Within r2SCAN+U, MgFeGe2O6 [P21/c] is found to have a unit cell volume (40 atoms) of 462.8 Å³.

Within DFT (r2SCAN), Cs₂F₆InSc [No. 225] is found to have a unit cell volume (Z = 4) of 808.4 Å³.

Within DFT (PBE), IrNi₄Zr [No. 216] is found to have a unit cell volume (Z = 4) of 309.4 Å³.

Within DFT (PBE), alpha-Bi₂Mg₃ [No. 164] is found to have a unit cell volume of 142.6 Å³ and a number of formula units Z of 1.